crystal	symmetry	method	remark	total spin moment [μB/formula unit]
PdLi2I6	P-31m, No. 162	r2SCAN+rVV10	-	0.00
PdBF7	P2/c, No. 13	r²SCAN	the magnetic order is undecided	0.58
FePdSnGeS4	Pc	r2SCAN+rVV10	-	0.00
In2Ca3As4	Pnnm, No. 58	r²SCAN	-	0.00
YNaS2	C2/m, No. 12	r²SCAN	-	0.00
Cr7SbO12	Cm, No. 8	PBE+U	another spin order may be lower	21.0
Sc2HO	I41/amd, No. 141	r²SCAN	-	0.00
C14 Mn2Hf	P63/mmc, No. 194	revTPSS	-	1.18
TmNaS2	R-3m, No. 166	PBEsol	other calculations of this phase find no net moment	1.97
MgVN2	P63/mmc	MS2	other calculations of this phase find no net moment	0.93
Mn2BaSb2	I4/mmm, No. 139	r2SCAN+rVV10	-	0.00
NiCu	P-6m2	r²SCAN	the magnetic order is undecided	0.00
PdLi2	P6/mmm, No. 191	r²SCAN	-	0.00
Rh2SmB2C	I4/mmm, No. 139	PBEsol+U	other calculations of this phase find no net moment	5.19
MoLiN2	R3m, No. 160	PBE	-	0.00
EuLuAgTe3	Cmcm	r2SCAN+rVV10	-	7.00